{"compound": "arsenopyrite-type FeAsTe", "method": "MACE-MPA-0 (machine-learned potential)", "cell volume [Å³]": 214.5, "number of formula units Z": 4}
{"compound": "MgZnTe2", "space_group": "#160", "method": "r²SCAN", "cell volume (hexagonal axes, 24 atoms) [Å³]": 745.6}
{"compound": "Ba5Sb4", "space_group": "#64", "method": "r2SCAN+rVV10", "cell volume (Z = 4) [Å³]": 1466}
{"compound": "LaNi2SiGe", "space_group": "#42", "method": "PET-OMat-S (machine-learned potential)", "cell volume [Å³]": 338.4, "number of atoms in the cell": 20}
{"compound": "NaAlS2", "space_group": "#166", "method": "r²SCAN", "cell volume (hexagonal axes) [Å³]": 213.3, "number of formula units Z": 3}
{"compound": "Rb4SeS", "space_group": "#123", "method": "GGA-PBEsol", "cell volume [Å³]": 238.9, "number of formula units Z": 1}
{"compound": "α-pentatantalum trisilicide", "space_group": "#140", "method": "r²SCAN", "cell volume [Å³]": 504.6, "number of atoms in the cell": 32}
{"compound": "InGa4N3As2", "space_group": "#160", "method": "LDA", "cell volume (hexagonal axes) [Å³]": 484.2, "number of atoms in the cell": 30}
{"compound": "NbAl2", "space_group": "#180", "method": "RPBE", "cell volume [Å³]": 156.1, "number of formula units Z": 3, "volume per atom [Å³]": 17.34}
{"compound": "La3BiS3", "space_group": "C2/m", "method": "HISS", "cell volume [Å³]": 952.8, "number of atoms in the cell": 28}
{"compound": "monoclinic Cr3Se4", "space_group": "#12", "method": "r2SCAN+rVV10", "cell volume [Å³]": 275.7, "number of atoms in the cell": 14, "volume per atom [Å³]": 19.69}
{"compound": "nickel orthoborate kotoite", "method": "GGA-PBEsol", "cell volume [Å³]": 194.9, "number of atoms in the cell": 22}
{"compound": "Mn3Os", "space_group": "#123", "method": "r²SCAN", "cell volume (Z = 1) [Å³]": 55.36}
{"compound": "hcp cobalt", "space_group": "#194", "method": "EAM (force field)", "cell volume (2 atoms) [Å³]": 22.27}
{"compound": "KTlO2", "space_group": "#194", "method": "r²SCAN", "cell volume (8 atoms) [Å³]": 125.7}
{"compound": "PbSb2S4", "space_group": "R-3m", "method": "LDA", "cell volume (hexagonal axes, 21 atoms) [Å³]": 492.6, "volume per atom [Å³]": 23.46}
{"compound": "In5GeSeS3", "space_group": "#8", "method": "PET-OMat-S (machine-learned potential)", "cell volume [Å³]": 476.0, "number of formula units Z": 2}
{"compound": "MgTaRu2", "space_group": "#225", "method": "rSCAN", "cell volume [Å³]": 240.9, "number of atoms in the cell": 16}
{"compound": "ScGa11Al4P16", "space_group": "#121", "method": "r2SCANh", "cell volume (Z = 2) [Å³]": 1319}
{"compound": "LiCaCl3", "space_group": "#161", "method": "rev-vdW-DF2", "cell volume (hexagonal axes) [Å³]": 695.4, "number of atoms in the cell": 30}
{"compound": "Nb3SBr7", "space_group": "#156", "method": "MACE-MPA-0+D3(BJ) (machine-learned potential)", "cell volume (11 atoms) [Å³]": 286.3}
{"compound": "PdAu2Fe4", "space_group": "#65", "method": "PET-OMat-S (machine-learned potential)", "cell volume [Å³]": 204.8, "number of formula units Z": 2}
{"compound": "Cs7LiSi8", "space_group": "#205", "method": "r²SCAN", "cell volume [Å³]": 2418, "number of formula units Z": 4, "volume per atom [Å³]": 37.78}
{"compound": "V2O5 (vanadium pentoxide)", "space_group": "#55", "method": "GGA-PBE", "cell volume (Z = 2) [Å³]": 205.0}
{"compound": "Cs2Cd3N2Se", "space_group": "#191", "method": "PET-OMat-S+D3(BJ) (machine-learned potential)", "cell volume (8 atoms) [Å³]": 288.4}
{"compound": "Ca2BiO2(AsO4)", "space_group": "#36", "method": "r²SCAN", "cell volume [Å³]": 587.6, "number of atoms in the cell": 40}
{"compound": "Al5Te6", "space_group": "C2/m", "method": "GGA-PBEsol", "cell volume [Å³]": 555.3, "number of atoms in the cell": 22, "volume per atom [Å³]": 25.24}
{"compound": "Lu5Pt4", "space_group": "#62", "method": "r²SCAN", "cell volume [Å³]": 773.3, "number of atoms in the cell": 36}
{"compound": "Li2Zn5", "space_group": "P6/mmm", "method": "r2SCAN+rVV10", "cell volume [Å³]": 211.1, "number of atoms in the cell": 14, "volume per atom [Å³]": 15.08}
{"compound": "Sc3P", "space_group": "#63", "method": "GGA-PBEsol", "cell volume [Å³]": 317.1, "number of atoms in the cell": 16}
{"compound": "PbY8Sc7O16(O2)8", "space_group": "#6", "method": "r²SCAN", "cell volume (Z = 2) [Å³]": 1149, "volume per atom [Å³]": 11.97}
{"compound": "VFe14Ga", "space_group": "#65", "method": "r²SCAN", "cell volume (32 atoms) [Å³]": 381.4}